First-principles data

r²SCAN+rVV10 gives tetragonal Y5InSe4 in I4/m a reflectance (λ = 450 nm) of 35 %, a reflectance (λ = 550 nm) of 38 %, a reflectance (λ = 633 nm) of 41 % and a reflectance (λ = 650 nm) of 42 %.
DFT-r2SCAN gives tetragonal Mg2Ru5SiP2 in P4/mbm a reflectance (λ = 450 nm) of 43 %, a reflectance (λ = 550 nm) of 43 %, a reflectance (λ = 633 nm) of 41 % and a reflectance (λ = 650 nm) of 41 %.
DFT-r2SCAN predicts that hexagonal Hf3Cu4Sn2 in P-62m has a reflectance (λ = 450 nm) of 50 %, a reflectance (λ = 550 nm) of 52 %, a reflectance (λ = 633 nm) of 54 % and a reflectance (λ = 650 nm) of 54 %.
DFT-r2SCAN gives YMn4B in P6/mmm a reflectance (λ = 450 nm) of 49 %, a reflectance (λ = 550 nm) of 49 %, a reflectance (λ = 633 nm) of 52 % and a reflectance (λ = 650 nm) of 52 %.
DFT-r2SCAN predicts that La2Cu5Ga3 in Ibam has a reflectance (λ = 450 nm) of 50 %, a reflectance (λ = 550 nm) of 55 %, a reflectance (λ = 633 nm) of 63 % and a reflectance (λ = 650 nm) of 64 %.
r²SCAN+rVV10 gives rhombohedral PtAgBi6 in R-3 a reflectance (λ = 450 nm) of 68 %, a reflectance (λ = 550 nm) of 70 %, a reflectance (λ = 633 nm) of 74 % and a reflectance (λ = 650 nm) of 75 %.
DFT-r2SCAN gives orthorhombic Mn2Fe in Cmcm a reflectance (λ = 450 nm) of 50 %, a reflectance (λ = 550 nm) of 52 %, a reflectance (λ = 633 nm) of 56 % and a reflectance (λ = 650 nm) of 56 %.
DFT-r2SCAN gives orthorhombic Mg3TaRh4 in Pmmm a reflectance (λ = 450 nm) of 51 %, a reflectance (λ = 550 nm) of 54 %, a reflectance (λ = 633 nm) of 55 % and a reflectance (λ = 650 nm) of 55 %.
DFT-r2SCAN gives tetragonal FePd6Ag in P4/mmm a reflectance (λ = 450 nm) of 65 %, a reflectance (λ = 550 nm) of 69 %, a reflectance (λ = 633 nm) of 68 % and a reflectance (λ = 650 nm) of 68 %.
DFT-r2SCAN predicts that hexagonal YHfPd4Al2 in P-6m2 has a reflectance (λ = 450 nm) of 43 %, a reflectance (λ = 550 nm) of 30 %, a reflectance (λ = 633 nm) of 53 % and a reflectance (λ = 650 nm) of 56 %.
DFT-r2SCAN predicts that orthorhombic YFeNi4 in Cmmm has a reflectance (λ = 450 nm) of 59 %, a reflectance (λ = 550 nm) of 57 %, a reflectance (λ = 633 nm) of 61 % and a reflectance (λ = 650 nm) of 62 %.
DFT-r2SCAN predicts that hexagonal MgNi2Si in P63/mmc has a reflectance (λ = 450 nm) of 43 %, a reflectance (λ = 550 nm) of 60 %, a reflectance (λ = 633 nm) of 61 % and a reflectance (λ = 650 nm) of 60 %.